{"formula": "ordered MoGe₀.₂₅Sn₀.₇₅", "sg": "P6̄m2, No. 187", "xc": "HISS+SOC", "unit-cell volume [Å³]": 142.4, "number of atoms in the cell": 8}
{"formula": "V₃W₂Si₃", "sg": "P3, No. 143", "xc": "r2SCAN meta-GGA", "unit-cell volume [Å³]": 217.0, "number of atoms in the cell": 16}